Calculated properties

Co<sub>3</sub>Al<sub>2</sub> (R-3m), [0001] axis strained uniaxially by +1.6% by PBEsol+DMFT → electronic heat capacity coefficient γ 50.70 mJ/(mol K²)